| Formula | Symmetry | Method | Result |
|---|---|---|---|
| Fe$_{5}$TaHf$_{4}$ | P4/mmm | r2SCAN + SOC | magnetocrystalline anisotropy K 2.11 MJ/m³; magnetic anisotropy ΔE 0.40 meV per magnetic atom |
| MgSc$_{3}$O | Pm$\bar{3}$m | DFT (r2SCAN) | centroid of the Sc-projected phonon DOS 199 cm-1; centroid of the Mg-projected phonon DOS 248 cm-1; centroid of the O-projected phonon DOS 355 cm-1 |